Calculated properties

r²SCAN predicts that Ca5Ir19Si12 in P-62m has a states at the Fermi level per eV per atom of its element (Ca 3d) of 0.21, a states at the Fermi level per eV per atom of its element (Ir 5d) of 0.33 and a states at the Fermi level per eV per atom of its element (Si 3p) of 0.18.
r²SCAN gives Al8Cr3 in No. 12 a states at the Fermi level per eV per atom of its element (Cr 3d) of 0.68 and a states at the Fermi level per eV per atom of its element (Al 3p) of 0.17.
r²SCAN predicts that Ir6Mg5Ti in No. 71 has a states at the Fermi level per eV per atom of its element (Ti 3d) of 0.30 and a states at the Fermi level per eV per atom of its element (Ir 5d) of 0.34.
r²SCAN predicts that Se5Ti3 in No. 2 has a states at the Fermi level per eV per atom of its element (Ti 3d) of 1.05 and a states at the Fermi level per eV per atom of its element (Se 4p) of 0.082.
r²SCAN gives Hf3Ni2Si3 in No. 63 a states at the Fermi level per eV per atom of its element (Hf 5d) of 0.58, a states at the Fermi level per eV per atom of its element (Ni 3d) of 0.40 and a states at the Fermi level per eV per atom of its element (Si 3p) of 0.15.
r²SCAN gives Ti5TaIn4 in P4/mmm a states at the Fermi level per eV per atom of its element (Ti 3d) of 0.92, a states at the Fermi level per eV per atom of its element (Ta 5d) of 0.70, a states at the Fermi level per eV per atom of its element (In 5s) of 0.012 and a states at the Fermi level per eV per atom of its element (In 5p) of 0.17.
r²SCAN gives As5Sc4Y in No. 71 a states at the Fermi level per eV per atom of its element (Y 4d) of 0.12, a states at the Fermi level per eV per atom of its element (Sc 3d) of 0.12, a states at the Fermi level per eV per atom of its element (As 4s) of 0.00 and a states at the Fermi level per eV per atom of its element (As 4p) of 0.076.
r²SCAN gives Ga3Mg3Pd2Pt in No. 189 a states at the Fermi level per eV per atom of its element (Pd 4d) of 0.11, a states at the Fermi level per eV per atom of its element (Pt 5d) of 0.14, a states at the Fermi level per eV per atom of its element (Ga 4s) of 0.076 and a states at the Fermi level per eV per atom of its element (Ga 4p) of 0.38.
r²SCAN predicts that Mg13Sc11 in No. 65 has a states at the Fermi level per eV per atom of its element (Sc 3d) of 1.27.
r²SCAN gives Am2RaS5Zn in No. 140 a states at the Fermi level per eV per atom of its element (Ra 6d) of 0.039, a states at the Fermi level per eV per atom of its element (Zn 3d) of 0.013, a states at the Fermi level per eV per atom of its element (Am 6d) of 0.057, a states at the Fermi level per eV per atom of its element (Am 5f) of 1.86 and a states at the Fermi level per eV per atom of its element (S 3p) of 0.31.
r²SCAN predicts that Al8DyFe4 in No. 139 has a states at the Fermi level per eV per atom of its element (Dy 5d) of 0.52, a states at the Fermi level per eV per atom of its element (Fe 3d) of 0.89 and a states at the Fermi level per eV per atom of its element (Al 3p) of 0.19.
r²SCAN predicts that Ca3RhSr in No. 2 has a states at the Fermi level per eV per atom of its element (Sr 4d) of 0.72, a states at the Fermi level per eV per atom of its element (Ca 3d) of 0.41 and a states at the Fermi level per eV per atom of its element (Rh 4d) of 0.18.
r²SCAN predicts that Ag2AsSbSe4 in No. 74 has a states at the Fermi level per eV per atom of its element (Ag 4d) of 0.023, a states at the Fermi level per eV per atom of its element (Sb 5s) of 0.046, a states at the Fermi level per eV per atom of its element (Sb 5p) of 0.020, a states at the Fermi level per eV per atom of its element (As 4s) of 0.003, a states at the Fermi level per eV per atom of its element (As 4p) of 0.16 and a states at the Fermi level per eV per atom of its element (Se 4p) of 0.068.
r²SCAN+rVV10 gives Cu2ScTe3 in No. 11 a states at the Fermi level per eV per atom of its element (Cu 3d) of 0.19, a states at the Fermi level per eV per atom of its element (Sc 3d) of 0.22, a states at the Fermi level per eV per atom of its element (Te 5s) of 0.007 and a states at the Fermi level per eV per atom of its element (Te 5p) of 0.45.
r²SCAN gives CaCoGa3 in No. 107 a states at the Fermi level per eV per atom of its element (Ca 3d) of 0.37, a states at the Fermi level per eV per atom of its element (Co 3d) of 1.28, a states at the Fermi level per eV per atom of its element (Ga 4s) of 0.042 and a states at the Fermi level per eV per atom of its element (Ga 4p) of 0.35.
r²SCAN predicts that In4Mg2Zr in No. 139 has a states at the Fermi level per eV per atom of its element (Zr 4d) of 0.41, a states at the Fermi level per eV per atom of its element (In 5s) of 0.034 and a states at the Fermi level per eV per atom of its element (In 5p) of 0.28.
r²SCAN gives P5Zr in No. 11 a states at the Fermi level per eV per atom of its element (Zr 4d) of 0.81 and a states at the Fermi level per eV per atom of its element (P 3p) of 0.082.
r²SCAN gives Ir6LaSi4 in No. 187 a states at the Fermi level per eV per atom of its element (La 5d) of 0.20, a states at the Fermi level per eV per atom of its element (La 4f) of 0.038, a states at the Fermi level per eV per atom of its element (Ir 5d) of 0.35 and a states at the Fermi level per eV per atom of its element (Si 3p) of 0.098.
r²SCAN predicts that LaGa2Ge in P4/mmm has a states at the Fermi level per eV per atom of its element (La 5d) of 0.41, a states at the Fermi level per eV per atom of its element (La 4f) of 0.13, a states at the Fermi level per eV per atom of its element (Ga 4s) of 0.086, a states at the Fermi level per eV per atom of its element (Ga 4p) of 0.33, a states at the Fermi level per eV per atom of its element (Ge 4s) of 0.054 and a states at the Fermi level per eV per atom of its element (Ge 4p) of 0.34.
r²SCAN predicts that Ca3Mg4Pt4 in No. 71 has a states at the Fermi level per eV per atom of its element (Ca 3d) of 0.24 and a states at the Fermi level per eV per atom of its element (Pt 5d) of 0.12.
r²SCAN+rVV10 predicts that LaSTeY in No. 160 has a states at the Fermi level per eV per atom of its element (La 5d) of 0.28, a states at the Fermi level per eV per atom of its element (La 4f) of 0.048, a states at the Fermi level per eV per atom of its element (Y 4d) of 0.15, a states at the Fermi level per eV per atom of its element (Te 5s) of 0.002, a states at the Fermi level per eV per atom of its element (Te 5p) of 0.020 and a states at the Fermi level per eV per atom of its element (S 3p) of 0.016.
r²SCAN predicts that GaPt3Si4Y2 in No. 115 has a states at the Fermi level per eV per atom of its element (Y 4d) of 0.47, a states at the Fermi level per eV per atom of its element (Pt 5d) of 0.15, a states at the Fermi level per eV per atom of its element (Ga 4s) of 0.069, a states at the Fermi level per eV per atom of its element (Ga 4p) of 0.14 and a states at the Fermi level per eV per atom of its element (Si 3p) of 0.21.
r²SCAN gives BiCoSc in No. 216 a states at the Fermi level per eV per atom of its element (Sc 3d) of 0.66, a states at the Fermi level per eV per atom of its element (Co 3d) of 1.42, a states at the Fermi level per eV per atom of its element (Bi 6s) of 0.011 and a states at the Fermi level per eV per atom of its element (Bi 6p) of 0.27.
r²SCAN gives NbPtRu in No. 63 a states at the Fermi level per eV per atom of its element (Nb 4d) of 0.93, a states at the Fermi level per eV per atom of its element (Ru 4d) of 0.98 and a states at the Fermi level per eV per atom of its element (Pt 5d) of 0.41.
r²SCAN predicts that NbSi6W2 in No. 21 has a states at the Fermi level per eV per atom of its element (Nb 4d) of 0.49, a states at the Fermi level per eV per atom of its element (W 5d) of 0.50 and a states at the Fermi level per eV per atom of its element (Si 3p) of 0.042.
r²SCAN gives Ge2Ni4Si2Zr3 in No. 71 a states at the Fermi level per eV per atom of its element (Zr 4d) of 0.20, a states at the Fermi level per eV per atom of its element (Ni 3d) of 0.24, a states at the Fermi level per eV per atom of its element (Ge 4s) of 0.004, a states at the Fermi level per eV per atom of its element (Ge 4p) of 0.041 and a states at the Fermi level per eV per atom of its element (Si 3p) of 0.16.
r²SCAN gives MnAl3 in P42/mnm a states at the Fermi level per eV per atom of its element (Mn 3d) of 0.20 and a states at the Fermi level per eV per atom of its element (Al 3p) of 0.054.
r²SCAN+rVV10 predicts that CuSnTe3Tl in No. 11 has a states at the Fermi level per eV per atom of its element (Tl 6s) of 0.041, a states at the Fermi level per eV per atom of its element (Tl 6p) of 0.21, a states at the Fermi level per eV per atom of its element (Cu 3d) of 0.20, a states at the Fermi level per eV per atom of its element (Sn 5s) of 0.36, a states at the Fermi level per eV per atom of its element (Sn 5p) of 0.033 and a states at the Fermi level per eV per atom of its element (Te 5s) of 0.010.
r²SCAN gives Ba2Au7Sb in P-4m2 a states at the Fermi level per eV per atom of its element (Ba 5d) of 0.29, a states at the Fermi level per eV per atom of its element (Au 5d) of 0.069, a states at the Fermi level per eV per atom of its element (Sb 5s) of 0.028 and a states at the Fermi level per eV per atom of its element (Sb 5p) of 0.63.
r²SCAN predicts that AuMg4PdPt2 in No. 166 has a states at the Fermi level per eV per atom of its element (Pd 4d) of 0.18, a states at the Fermi level per eV per atom of its element (Pt 5d) of 0.23 and a states at the Fermi level per eV per atom of its element (Au 5d) of 0.071.
r²SCAN predicts that Rb12Au6O in R-3 has a states at the Fermi level per eV per atom of its element (Au 5d) of 0.008 and a states at the Fermi level per eV per atom of its element (O 2p) of 0.23.
r²SCAN predicts that CaCo2P2 in No. 164 has a states at the Fermi level per eV per atom of its element (Ca 3d) of 0.29, a states at the Fermi level per eV per atom of its element (Co 3d) of 1.10 and a states at the Fermi level per eV per atom of its element (P 3p) of 0.33.